First-principles data

compound  symmetry  case  functional  remark  result
Mn$_{4}$Pt  #87  -  PBEsol+DMFT  not the ground state  maximum long-time d-shell magnetic moment in the paramagnetic phase 1.003 μB; maximum instantaneous local moment of a d shell 2.299 μB; effective mass enhancement 2.218
PdBaF$_{5}$  #71  (001) biaxial strain, ε = +0.5%  PBEsol+DMFT  -  maximum long-time d-shell magnetic moment in the paramagnetic phase 0.877 μB; maximum instantaneous local moment of a d shell 1.158 μB
CuInTlCl$_{2}$Br$_{2}$  #107  -  PBEsol+DMFT  -  maximum long-time d-shell magnetic moment in the paramagnetic phase 0.003 μB; maximum instantaneous local moment of a d shell 0.150 μB; effective mass enhancement 1.000
MgRh$_{3}$Ca$_{2}$  #166  -  PBEsol+DMFT  -  maximum long-time d-shell magnetic moment in the paramagnetic phase 0.102 μB; maximum instantaneous local moment of a d shell 1.066 μB; effective mass enhancement 1.196